First-principles data

compound & symmetry & theory & result \\
\hline
cubic BaSr₃Pd intermetallic & Pm3̄m & r2SCAN & field gradient Vzz (Ba) 0.00 ×10²¹ V/m²; field gradient Vzz (Sr) -7.61 ×10²¹ V/m²; field gradient's asymmetry (Sr) 0.00; quadrupole coupling size (Sr) 56.1 MHz; highest NQR line (Sr) 9.35 MHz; field gradient Vzz (Pd) 0.00 ×10²¹ V/m² \\
monoclinic lanthanum cobalt germanide La₂Co₂Ge & C2/c & r2SCAN & field gradient Vzz (La) 11.6 ×10²¹ V/m²; field gradient's asymmetry (La) 0.80; quadrupole coupling size (La) 58.0 MHz; highest NQR line (La) 11.6 MHz; field gradient Vzz (Co) 1.25 ×10²¹ V/m²; field gradient's asymmetry (Co) 0.98 \\
monoclinic C₄H₈Cl₂O₂Sn & P2₁/c & r2SCAN+rVV10 & field gradient Vzz (Sn) -48.9 ×10²¹ V/m²; field gradient's asymmetry (Sn) 0.43 \\
Rb2CuBrCl3 & Aea2 & r2SCAN+U+rVV10 & field gradient Vzz (Cu) -12.3 ×10²¹ V/m²; field gradient's asymmetry (Cu) 0.02; quadrupole coupling size (Cu) 65.3 MHz; highest NQR line (Cu) 32.6 MHz; field gradient Vzz (Br) 24.6 ×10²¹ V/m²; field gradient's asymmetry (Br) 0.15 \\
monoclinic lithium thallium bismuth chloride LiTlBiCl₅ & C2/c & r2SCAN+rVV10 & field gradient Vzz (Li) 0.035 ×10²¹ V/m²; field gradient's asymmetry (Li) 0.95; quadrupole coupling size (Li) 0.034 MHz; highest NQR line (Li) 0.019 MHz; field gradient Vzz (Tl) 12.5 ×10²¹ V/m²; field gradient's asymmetry (Tl) 0.50 \\
trigonal Ag₄ZnIn₇ intermetallic & P3̄m1 & r2SCAN & field gradient Vzz (Zn) -4.18 ×10²¹ V/m²; field gradient's asymmetry (Zn) 0.00; quadrupole coupling size (Zn) 12.3 MHz; highest NQR line (Zn) 3.70 MHz \\
orthorhombic Ti₅Ge₂As₂ & Cmce & r2SCAN & field gradient Vzz (Ge) 6.67 ×10²¹ V/m²; field gradient's asymmetry (Ge) 0.21; quadrupole coupling size (Ge) 31.6 MHz; highest NQR line (Ge) 5.25 MHz; field gradient Vzz (As) 4.78 ×10²¹ V/m²; field gradient's asymmetry (As) 0.70 \\
monoclinic MnF₃ (manganese(III) fluoride) & C2/c & r2SCAN+U & field gradient Vzz (Mn) -4.40 ×10²¹ V/m²; field gradient's asymmetry (Mn) 0.83; quadrupole coupling size (Mn) 35.1 MHz; highest NQR line (Mn) 9.56 MHz \\
tetragonal Ti₂Ni₂GaBi intermetallic & I4̄2d & r2SCAN & field gradient Vzz (Bi) 8.39 ×10²¹ V/m²; field gradient's asymmetry (Bi) 0.00; quadrupole coupling size (Bi) 85.6 MHz; highest NQR line (Bi) 14.3 MHz \\
hexagonal LuAuAl intermetallic & P6̄2m & r2SCAN & field gradient Vzz (Lu) -9.95 ×10²¹ V/m²; field gradient's asymmetry (Lu) 0.89; quadrupole coupling size (Lu) 839 MHz; highest NQR line (Lu) 165 MHz; field gradient Vzz (Al) 0.74 ×10²¹ V/m²; field gradient's asymmetry (Al) 0.16 \\
tetragonal SrCuNb₂O₆F & I4̄m2 & r2SCAN & field gradient Vzz (F) 3.31 ×10²¹ V/m²; field gradient's asymmetry (F) 0.00 \\
monoclinic Sc₆CuZn₃ intermetallic & P2₁/m & r2SCAN & field gradient Vzz (Cu) 2.79 ×10²¹ V/m²; field gradient's asymmetry (Cu) 0.83; quadrupole coupling size (Cu) 14.8 MHz; highest NQR line (Cu) 8.22 MHz \\
Na2Sn(BO3)2 & R-3 & r2SCAN & field gradient Vzz (B) 2.80 ×10²¹ V/m²; field gradient's asymmetry (B) 0.00; quadrupole coupling size (B) 2.75 MHz; highest NQR line (B) 1.37 MHz; field gradient Vzz (O) -8.10 ×10²¹ V/m²; field gradient's asymmetry (O) 0.96 \\
LaYS2 & P4/mmm & r2SCAN & field gradient Vzz (La) 0.23 ×10²¹ V/m²; field gradient's asymmetry (La) 0.00; quadrupole coupling size (La) 1.14 MHz; highest NQR line (La) 0.244 MHz; field gradient Vzz (Y) -0.64 ×10²¹ V/m²; field gradient's asymmetry (Y) 0.00 \\
cubic Y₃Ni₆Al₂ intermetallic & Im3̄m & r2SCAN & field gradient Vzz (Al) 2.05 ×10²¹ V/m²; field gradient's asymmetry (Al) 0.00; quadrupole coupling size (Al) 7.25 MHz; highest NQR line (Al) 2.17 MHz \\
monoclinic thallium manganese tin bromide TlMnSnBr₅ & C2/c & r2SCAN+U+rVV10 & field gradient Vzz (Sn) -8.19 ×10²¹ V/m²; field gradient's asymmetry (Sn) 0.08 \\